DFT results

| crystal | space group | system | method | remark | result |
|---|---|---|---|---|---|
| Mg2Ir3PdSi4 | P-4m2 | - | DFT-r2SCAN | - | ρλ product along the least favorable axis 32.5 ×10⁻¹⁶ Ω m² |
| rocksaline MgMoN2 | - | ε_[0001] = +2%, uniaxial | DFT-HSE06 | - | calculated band gap 1.48 eV |
| Sr2Ca3Cr2O7(101) surface | #71 | - | DFT-r2SCAN | may be polar | surface energy 1.24 J/m² |
| In0.5Y0.5Te | Fm-3m | random alloy | r2SCAN+rVV10 | - | avg. NN spacing (In–Te) 3.29 Å; avg. NN spacing (Y–Te) 3.12 Å |
| Mg3Cd3Se5Te | #156 | ε_[0001] = -0.8%, uniaxial | DD-RSH-CAM | - | calculated band gap 1.93 eV |
| Sc3Cu4Ge4 | #71 | - | DFT-r2SCAN | - | ρλ product along the least favorable axis 50.3 ×10⁻¹⁶ Ω m² |
| Bi2WO6 | #136 | holes | HSE06 with spin–orbit coupling | - | largest ratio of power factor to scattering time at 300 K 13 ×10¹⁰ W/(m K² s); largest ratio of power factor to scattering time at 600 K 37 ×10¹⁰ W/(m K² s); largest ratio of power factor to scattering time at 900 K 60 ×10¹⁰ W/(m K² s) |
| Nb3VC2P2 | #156 | - | DFT-r2SCAN | - | minimum vanadium–carbon bond distance d_min 2.12 Å; minimum niobium–carbon bond distance d_min 2.21 Å; minimum vanadium–phosphorus bond distance d_min 2.46 Å; minimum niobium–phosphorus bond distance d_min 2.56 Å |
| In2Al2NSb3 | #156 | - | DFT-PBEsol | - | lowest zone-center optical phonon frequency (negative if imaginary) 26.64 cm^-1 |
| KBaUBr6 | #163 | - | r2SCAN+U | - | minimum uranium–bromine bond distance d_min 2.93 Å; minimum barium–bromine bond distance d_min 3.23 Å; minimum potassium–bromine bond distance d_min 3.34 Å |
| K2Au(IO3)5 | #36 | - | DFT-r2SCAN | - | energy above the convex hull 0.0 meV/atom; crystal binding energy relative to isolated atoms 2.94 eV atom⁻¹; crystal density 4.87 g/cm³; formation energy with SOC -0.578 eV atom⁻¹ |
| InAl2As3 | Cc | Mn on In's site, in the growth that favours it most | r2SCAN+rVV10 with HSE06 band edges | - | formation energy at the VBM for charge state -1 1.53 eV; formation energy at the VBM for charge state -2 4.20 eV |
| Ga2TeSe2 | #9 | - | r2SCAN and r2SCAN+rVV10 | - | ε_s 10.9 |
| Sc3Zr3NiTe2 | P-62m | - | DFT-r2SCAN | metallic, and in good metals electrons carry most of the heat | Pugh ratio (K/G) 1.62; speed of sound (longitudinal) 5.39 km/s; transverse wave speed c_T 3.14 km/s; average acoustic velocity 3.48 km/s; T_D 375 K; minimal lattice thermal conductivity (k_min) 0.85 W m⁻¹ K⁻¹ |
| Na2CuV2O4F6·2H2O | #14 | - | DFT-r2SCAN | - | E_form -2.19 eV atom⁻¹ |
| Y3CuZn2(110) surface | #123 | thickness t = 9.8 Å | DFT-r2SCAN | - | DOS within ~0.2 eV of E_F 0.793 states/eV per atom |
| CrSiO3 | #15 | - | r2SCAN+U | - | crystal density 3.69 g/cm³ |
| Y2ScAs3 | P-3m1 | - | DFT-r2SCAN | - | average Bader charge of Y 1.82 e; average Bader charge of Sc 1.70 e; average Bader charge of As -1.78 e |
| IrNi5 | #189 | biaxial ε_∥ = +1.5%, (0001) plane | DFT-PBEsol | - | a-axis length 4.398 Å; unit cell dimension c 4.058 Å; crystal density 11.86 g/cm³; average nearest-neighbor distance 2.501 Å; d_min(Ni–first shell) 2.498 Å; longest Ni–X distance (X = first-shell neighbor) 2.570 Å |
| Tl3Mn2SnCl9 | #164 | - | r2SCAN+U+rVV10 shifted to the HSE06 gap | - | energy at which direct absorption first reaches 1 per micrometre 3.80 eV; calculated blueshift of the absorption onset from the bandgap 0.23 eV; energy at which direct absorption first reaches 10 per micrometre 3.96 eV; absorption coefficient at 589 nm from direct transitions 0.00 per μm; maximum theoretical PV efficiency for a 0.5-micrometer-thick absorber (direct absorption only) 0.3 % |
| YMgGa3 | #119 | - | DFT-r2SCAN | - | calculated band gap 0.00 eV |
| ordered CuIn0.5Al0.5S2 | #121 | - | PET-OMAD-S (machine-learned potential) | - | lowest zone-center optical phonon frequency (negative if imaginary) 69.38 cm^-1; lattice thermal conductivity at 300 K, averaged over x, y and z 6.965 W m⁻¹ K⁻¹; basal-plane (⊥ c) lattice thermal conductivity at T = 300 K 7.237 W m⁻¹ K⁻¹; lattice contribution to the c-axis thermal conductivity at 300 K 6.422 W m⁻¹ K⁻¹; isotropic average of the lattice thermal conductivity tensor at 300 K in the absence of isotopic disorder 7.010 W m⁻¹ K⁻¹ |
| Cs3In2Sb2(001) surface | #71 | - | r2SCAN+rVV10 | - | surface energy 0.18 J/m² |
| MAX-phase Ti2GeC | - | - | AM05 | - | G_iso 117 GPa; effective isotropic Young modulus Y 286 GPa; isotropic Poisson's ratio 0.218; elastic modulus C11 310 GPa; elastic modulus C12 82.7 GPa; elastic modulus C13 107 GPa |